Simulation summary

compound & space group & system & functional & remark & result \\
\hline
MgAu$_{8}$Sn$_{2}$ & Immm, #71 & Mössbauer signal from 119Sn nuclei & r²SCAN & - & Sn isomer shift δ (vs. CaSnO$_{3}$ or SnO$_{2}$) 2.43 mm/s; quadrupole splitting ΔE$_{Q}$ of Sn 0.28 mm/s; electric field gradient V$_{zz}$ at Sn -3.30 ×10²¹ V/m²; EFG asymmetry (Sn) 0.49 \\
Ba4SiBr4 & C2/m & - & r2SCAN+rVV10 & - & energy separation between the two highest valence bands 0.16 eV \\
LaAuIn3 & I4mm & - & r²SCAN & - & imaginary part of the interband dielectric function at 3 eV 18; imaginary part of the interband dielectric function at 5 eV 4.9 \\
SrGa$_{2}$Si$_{2}$O$_{8}$(010) slab & P2$_{1}$/c, #14 & terminated by O (out of 3 O) over GaSiO$_{2}$, 2 O (out of 3 O) and O & r²SCAN & - & theoretical band gap energy at the crystal face 3.98 eV \\
Na$_{2}$PbNiO$_{4}$ & P4$_{1}$22, #91 & - & r2SCAN+U & - & total magnetic moment per atom 0.00 Bohr magnetons per atom \\
GeSeS & Pnna, #52 & - & vdW-DF-cx & - & total magnetic moment per atom 0.00 Bohr magnetons per atom \\
SrRhF$_{5}$ & P2$_{1}$/c, #14 & - & r²SCAN & - & energy above the convex hull 1 meV per atom; cohesive energy 4.53 eV/atom; crystal density 5.01 g/cm^3 \\
YN & P63/mmc & at 300 K & r²SCAN & - & cutoff frequency for 50% of the phonon heat transport in 100 nm grains 123 cm^-1; cutoff frequency for 90% of the phonon heat transport in 100 nm grains 229 cm^-1 \\
Ba$_{2}$AsSe$_{4}$ & P2$_{1}$/m, #11 & - & r2SCAN+rVV10 & - & density of electronic states at ε$_{F}$ 0.36 per eV per atom \\
Zn$_{2}$ZrO$_{4}$ & Pbam, #55 & - & rigid-ion Morse (force field) & - & volume 11.7 Å3/atom \\
Cr$_{4}$PuS$_{8}$ & R$\bar{3}$m, #166 & - & r²SCAN & - & D(E$_{F}$) with spin-orbit interaction 0.28 per eV per atom \\
Mg$_{4}$Ag$_{3}$Ga$_{4}$ & C2/m, #12 & - & r²SCAN & - & absorption cross section per unit volume of a small sphere in water from 400 to 700 nm 9.5 μm²/μm³; absorption cross section per unit volume of a small sphere in water from 700 to 1350 nm 2.6 μm²/μm³ \\
Si$_{3}$As$_{4}$ & P$\bar{4}$3m, #215 & 300 K & r²SCAN & - & median mean free path of heat-carrying phonons 98 nm; κ-weighted median phonon speed 2.5 km/s; κ-weighted median phonon relaxation time 34 ps \\
olivine-type calcium thiosilicate & - & substitutional fluorine on the sulfur site (F$_\text{S}$), Wyckoff position 8d at (0.17, 0.54, 0.27) & HSE06 & - & transition level ε(-1/+1) measured from the VBM 2.94 eV; transition level ε(-1/+1) measured down from the CBM 1.31 eV \\
ScTiCu$_{4}$Al$_{2}$ & P4/mmm, #123 & - & r²SCAN & - & interband ε$_{2}$ averaged over 800–2500 nm 24 \\
SrCu$_{2}$Ag & R3m, #160 & - & r²SCAN & - & hyperbolic bandwidth 0.00 eV; interband ε$_{2}$ averaged over 800–2500 nm 38 \\
SrCa$_{2}$F$_{6}$ & I4/mmm, #139 & hole-type charge carriers & r2SCAN with spin–orbit coupling & - & maximum power factor divided by relaxation time at 300 K 34 ×10¹⁰ W/(m K² s); maximum power factor divided by relaxation time at 600 K 50 ×10¹⁰ W/(m K² s); maximum power factor divided by relaxation time at 900 K 54 ×10¹⁰ W/(m K² s) \\
K$_{3}$LiZn$_{2}$H$_{8}$ & P$\bar{3}$m1, #164 & - & r²SCAN & - & absolute value of eQV_zz/h at the zinc nucleus 11.9 MHz; highest zero-field quadrupole resonance frequency of the Zn nuclei 3.58 MHz \\
sellaite (magnesium difluoride) & - & Mg 2p core level, reference: magnesium, in space group 194 & r²SCAN & - & binding energy below the valence band edge 47.29 eV; core-level binding energy shift -2.21 eV; initial-state shift -5.70 eV; final-state screening contribution to the chemical shift 3.49 eV \\
SiB2O5 & P-1 & no spin & r2SCAN+rVV10 & - & volume 11.4 Å3/atom \\
Cs$_{3}$Sm$_{2}$TbSe$_{6}$ & C2/m, #12 & - & HSE06 & 4f levels left out & theoretical minimum vertical gap between the valence and conduction bands 2.97 eV \\
Sc$_{4}$SeS$_{4}$ & I4/m, #87 & - & r²SCAN & - & theoretical bandgap energy 0.00 eV \\
TlF(001) [Pbcm]/PbF$_{2}$(110) [Fm$\bar{3}$m] heterointerface & - & - & r2SCAN+rVV10 with HSE06 band edges & - & barrier height for holes going from TlF to PbF$_{2}$ 0.63 eV \\
LuIrBr & P$\bar{3}$m1, #164 & - & r2SCAN+rVV10 & - & exfoliation energy 13.85 meV/Å^2 \\